Calculated properties

tetragonal Mg6PdZn in I4/mmm, No. 139; r²SCAN; bulk modulus: 51 GPa